Computed values

Formula & Theory & Modulus of elasticity in shear [GPa] & Young's modulus [GPa] \\
\hline
B2 RhZn & r2SCAN meta-GGA & 84 & 220 \\